Calculated properties

Within DFT-HSE06, ordered Ge0.125Si0.875C (P-4m2, No. 115) is found to have a theoretical electronic band gap Eg with SOC included of 2.26 eV, a crystallographic density Dx of 3.62 g/cm³ and a formation energy with respect to competing phases of 52 meV atom⁻¹.
Within DFT-r2SCAN, Ca2CrPt4Ge3 (P-4m2, No. 115) is found to have a theoretical electronic band gap Eg with SOC included of 0.00 eV.